First-principles data

Ta2Nb3Ru5 [P2/m], Pb dopant on a Ta site, 1 of 6 replaced / r2SCAN+SOC / density of states N(E) averaged over approximately E_F ± 0.4 eV: 0.569 states/eV per atom
BaCrF4 [I4/mcm] / r2SCAN+U shifted to the HSE06 gap / direct optical absorption onset E_onset at 1 μm⁻¹: 5.51 eV / theoretical offset of the absorption onset above the band gap: 1.24 eV / direct optical absorption onset E_onset at 10 μm⁻¹: 6.76 eV / optical absorption coefficient for vertical transitions at a wavelength of 589 nm: 0.00 per μm / ideal solar cell efficiency for a 0.5 μm thick absorber with direct absorption only: 0.0 %
B33 TiNi [Cmcm], (010) surface / r²SCAN (remark: on (010), with the saddle 0.40 eV below the gas) / r2SCAN activation energy for NH3 dissociation from the gas phase: 0.00 eV
Mg4IrCu2 [R-3m] / r²SCAN / theoretical band gap E_g: 0.00 eV